Computed values

BaCoP2O7 in P-1 by r2SCAN+U → vibrational entropy (50 K) 19 J/(mol K), vibrational entropy (100 K) 60 J/(mol K), vibrational entropy (200 K) 141 J/(mol K), vibrational entropy (298 K) 207 J/(mol K), vibrational entropy (600 K) 355 J/(mol K), vibrational entropy (1000 K) 484 J/(mol K)
ordered Cs0.75Rb0.25Cl in Cmmm by r2SCAN+rVV10 → vibrational entropy (50 K) 23.2 J/(mol K), vibrational entropy (100 K) 49.4 J/(mol K), vibrational entropy (200 K) 81.4 J/(mol K), vibrational entropy (298 K) 100.8 J/(mol K), vibrational entropy (600 K) 135.4 J/(mol K), vibrational entropy (1000 K) 160.8 J/(mol K)
HoBi2O4I in P4/mmm by r2SCAN meta-GGA → vibrational entropy (50 K) 32.0 J/(mol K), vibrational entropy (100 K) 85.6 J/(mol K), vibrational entropy (200 K) 172.0 J/(mol K), vibrational entropy (298 K) 236.0 J/(mol K), vibrational entropy (600 K) 364.8 J/(mol K), vibrational entropy (1000 K) 464.0 J/(mol K)
KCdZn2(BO3)2F in P-31c by r2SCAN meta-GGA → vibrational entropy (50 K) 26 J/(mol K), vibrational entropy (100 K) 87 J/(mol K), vibrational entropy (200 K) 196 J/(mol K), vibrational entropy (298 K) 281 J/(mol K), vibrational entropy (600 K) 463 J/(mol K), vibrational entropy (1000 K) 615 J/(mol K)
FeSc2SnO6 in P1 by r2SCAN+U → vibrational entropy (50 K) 7 J/(mol K), vibrational entropy (100 K) 36 J/(mol K), vibrational entropy (200 K) 111 J/(mol K), vibrational entropy (298 K) 180 J/(mol K), vibrational entropy (600 K) 331 J/(mol K), vibrational entropy (1000 K) 453 J/(mol K)
tetragonal double perovskite Cs2AgAuCl6 by r2SCAN+rVV10 → vibrational entropy (50 K) 92 J/(mol K), vibrational entropy (100 K) 202 J/(mol K), vibrational entropy (200 K) 348 J/(mol K), vibrational entropy (298 K) 442 J/(mol K), vibrational entropy (600 K) 612 J/(mol K), vibrational entropy (1000 K) 739 J/(mol K)
KLaSi(CN2)4 in P21212 by r2SCAN meta-GGA → vibrational entropy (50 K) 30 J/(mol K), vibrational entropy (100 K) 94 J/(mol K), vibrational entropy (200 K) 206 J/(mol K), vibrational entropy (298 K) 294 J/(mol K), vibrational entropy (600 K) 484 J/(mol K), vibrational entropy (1000 K) 650 J/(mol K)
NaHgPO4 in Cmcm by r2SCAN meta-GGA → vibrational entropy (50 K) 19.6 J/(mol K), vibrational entropy (100 K) 53.2 J/(mol K), vibrational entropy (200 K) 112.7 J/(mol K), vibrational entropy (298 K) 158.9 J/(mol K), vibrational entropy (600 K) 258.3 J/(mol K), vibrational entropy (1000 K) 341.6 J/(mol K)
γ-ZrH by r2SCAN meta-GGA → vibrational entropy (50 K) 3.4 J/(mol K), vibrational entropy (100 K) 12.4 J/(mol K), vibrational entropy (200 K) 26.6 J/(mol K), vibrational entropy (298 K) 36.4 J/(mol K), vibrational entropy (600 K) 58.4 J/(mol K), vibrational entropy (1000 K) 79.2 J/(mol K)
ScFeSi in Pnma by r2SCAN meta-GGA → vibrational entropy (50 K) 3.0 J/(mol K), vibrational entropy (100 K) 16.8 J/(mol K), vibrational entropy (200 K) 48.9 J/(mol K), vibrational entropy (298 K) 73.8 J/(mol K), vibrational entropy (600 K) 123.0 J/(mol K), vibrational entropy (1000 K) 160.5 J/(mol K)
Ag2Bi2Al2S3Cl8 in P-62c by r2SCAN+rVV10 → vibrational entropy (50 K) 131 J/(mol K), vibrational entropy (100 K) 282 J/(mol K), vibrational entropy (200 K) 500 J/(mol K), vibrational entropy (298 K) 648 J/(mol K), vibrational entropy (600 K) 928 J/(mol K), vibrational entropy (1000 K) 1142 J/(mol K)
AlPTe4 in P-42c by r2SCAN+rVV10 → vibrational entropy (50 K) 55.2 J/(mol K), vibrational entropy (100 K) 113.4 J/(mol K), vibrational entropy (200 K) 193.2 J/(mol K), vibrational entropy (298 K) 247.2 J/(mol K), vibrational entropy (600 K) 348.0 J/(mol K), vibrational entropy (1000 K) 423.6 J/(mol K)
Rb2PtTe2 in Immm by r2SCAN+rVV10 → vibrational entropy (50 K) 51.5 J/(mol K), vibrational entropy (100 K) 114.5 J/(mol K), vibrational entropy (200 K) 193.0 J/(mol K), vibrational entropy (298 K) 241.0 J/(mol K), vibrational entropy (600 K) 327.5 J/(mol K), vibrational entropy (1000 K) 391.0 J/(mol K)
Rb2TcF6 in P-3m1 by r2SCAN meta-GGA → vibrational entropy (50 K) 39.6 J/(mol K), vibrational entropy (100 K) 105.3 J/(mol K), vibrational entropy (200 K) 207.9 J/(mol K), vibrational entropy (298 K) 280.8 J/(mol K), vibrational entropy (600 K) 425.7 J/(mol K), vibrational entropy (1000 K) 537.3 J/(mol K)
gamma-Fe2WO6 by r2SCAN+U → vibrational entropy (50 K) 7.2 J/(mol K), vibrational entropy (100 K) 33.3 J/(mol K), vibrational entropy (200 K) 98.1 J/(mol K), vibrational entropy (298 K) 158.4 J/(mol K), vibrational entropy (600 K) 291.6 J/(mol K), vibrational entropy (1000 K) 400.5 J/(mol K)
CdZnTe2 in I-42d by r2SCAN+rVV10 → vibrational entropy (50 K) 34.0 J/(mol K), vibrational entropy (100 K) 78.0 J/(mol K), vibrational entropy (200 K) 138.4 J/(mol K), vibrational entropy (298 K) 176.4 J/(mol K), vibrational entropy (600 K) 244.8 J/(mol K), vibrational entropy (1000 K) 295.6 J/(mol K)